- V₂ZrO₆ (space group Cm): r2SCAN+U heat of formation -2.86 eV per atom
- MgTl₂GeS₄ (space group I4̄2m): SCAN+rVV10 heat of formation -0.79 eV per atom
- GaGd₃C (space group Pm3̄m): r2SCAN heat of formation -0.48 eV per atom
- Zn₂Rh₃Sr (space group P6/mmm): HSE06 (remark: doubtful: it includes the strain energy of another functional's geometry) heat of formation -0.42 eV per atom
- Mo₄AlSe₈ (space group F4̄3m): r2SCAN heat of formation -0.75 eV per atom
- Cr₃WV₄ (space group Pmmm): r2SCAN heat of formation 0.03 eV per atom
- AuPt₂Sr₂ (space group Cmce): r2SCAN heat of formation -0.88 eV per atom
- UNa₃N₃ (space group I4/mcm): r2SCAN heat of formation -0.74 eV per atom
- C₃H₅N₄NaO₆ (space group P2₁/c): r2SCAN+rVV10 heat of formation -0.48 eV per atom
- Li₄BaP₂ (space group R3̄m): r2SCAN+rVV10 heat of formation -0.94 eV per atom
- ZrBa₆Se₈ (space group Fm3̄m): PET-OMAD-S+D3(BJ) (machine-learned potential) heat of formation -1.87 eV per atom
- Pb₂Cs₂Si₂O₇ (space group P3̄m1): r2SCAN heat of formation -2.32 eV per atom